{"compound": "K4CrPtF12", "space_group": "R-3m", "method": "DFT (PBE)", "remark": "another spin order may be lower", "net moment per formula unit [μB]": 2.00}
{"compound": "CaNiF5", "space_group": "Immm, orthorhombic", "method": "r2SCAN+U", "net moment per formula unit [μB]": 0.00}
{"compound": "A15 Nb3Ge", "method": "HSEsol", "net moment per formula unit [μB]": 0.71}
{"compound": "VO2", "space_group": "C2, monoclinic", "method": "hybrid DFT (HSE06)", "remark": "the magnetic order is undecided", "net moment per formula unit [μB]": 1.00}
{"compound": "Ca15PbO16", "space_group": "Im-3m, cubic", "method": "hybrid DFT (HSE06)", "net moment per formula unit [μB]": 0.00}
{"compound": "SrMoF6", "space_group": "P-1, triclinic", "method": "r2SCAN+U", "net moment per formula unit [μB]": 0.00}
{"compound": "TlPbBiF6", "space_group": "P3m1, trigonal", "method": "r2SCAN+rVV10", "net moment per formula unit [μB]": 0.00}
{"compound": "CuW2O7", "space_group": "C2/c, monoclinic", "method": "r2SCAN+rVV10", "remark": "the magnetic order is undecided", "net moment per formula unit [μB]": 1.0}
{"compound": "LaY2Sb", "space_group": "Cmcm, orthorhombic", "method": "r2SCAN+rVV10", "net moment per formula unit [μB]": 1.91}
{"compound": "WCo6", "space_group": "I4/mmm, tetragonal", "method": "TM", "remark": "another spin order may be lower", "net moment per formula unit [μB]": 9.61}
{"compound": "wolframite-type InVO4", "space_group": "P2/c", "method": "DFT (r2SCAN)", "net moment per formula unit [μB]": 0.00}
{"compound": "NaGeBr3", "space_group": "Cmc21", "method": "r2SCAN+rVV10", "net moment per formula unit [μB]": 0.00}
{"compound": "Lu3GaO6", "space_group": "P21/c, monoclinic", "method": "DFT (PBE)", "net moment per formula unit [μB]": 0.00}
{"compound": "Ba3NiTe4", "space_group": "Cmcm, orthorhombic", "method": "DFT (r2SCAN)", "remark": "the magnetic order is undecided", "net moment per formula unit [μB]": 0.00}
{"compound": "CrAlCl6", "space_group": "R-3, rhombohedral", "method": "DFT (LDA)", "remark": "another spin order may be lower", "net moment per formula unit [μB]": 3.00}
{"compound": "CrSb3Se8", "space_group": "R-3m", "method": "r2SCAN+rVV10", "remark": "another spin order may be lower", "net moment per formula unit [μB]": 2.21}
{"compound": "MgLa2Co2", "space_group": "Cmmm", "method": "BEEF-vdW", "remark": "other calculations of this phase find no net moment", "net moment per formula unit [μB]": 1.46}
{"compound": "Li2AlRhS4", "space_group": "P-3m1, trigonal", "method": "DFT (r2SCAN)", "net moment per formula unit [μB]": 0.00}
{"compound": "CdIr2O6", "space_group": "P-31m, trigonal", "method": "DFT (r2SCAN)", "net moment per formula unit [μB]": 0.00}
{"compound": "NaLiTl2Se4", "space_group": "I-4", "method": "r2SCAN+rVV10", "net moment per formula unit [μB]": 0.00}
{"compound": "Fe3O4", "space_group": "C2/m", "method": "r2SCAN+U", "net moment per formula unit [μB]": 0.00}
{"compound": "PbTiO4", "space_group": "I41md, tetragonal", "method": "hybrid DFT (HSE06)", "net moment per formula unit [μB]": 0.00}
{"compound": "MgFeTi4O10", "space_group": "Amm2, orthorhombic", "method": "r2SCAN+U", "net moment per formula unit [μB]": 0.00}
{"compound": "PNS", "space_group": "Cc, monoclinic", "method": "r2SCAN+rVV10", "net moment per formula unit [μB]": 0.00}